{"formula": "D03 tricopper antimonide", "xc": "r2SCAN meta-GGA", "magnetic moment [μB per formula unit]": 0.00}
{"formula": "Ta5FeBi3", "sg": "P63/mcm", "xc": "DFT (PBE)", "net moment [μB/formula unit]": 0.00}